Simulation summary

FePdPtV (I-4m2, no. 119), Fe_Pd^{0}, 32-atom simulation cell | DFT-r2SCAN (remark: doubtful) | N(E) within ~0.4 eV of EF 0.707 states/eV per atom | DOS spin polarization near EF -59.55 % | total spin moment per cell 11.8 μB | largest local spin magnetic moment μ_spin 3.130 μB